Calculated properties

compound, space group, theory, MCA constant K from self-consistent r2SCAN calculations [MJ/m³], E_MCA per magnetic atom (self-consistent r2SCAN+SOC) [meV]
FeNi4, I4/m, "r2SCAN with spin-orbit coupling, self-consistent", 0.48, 0.032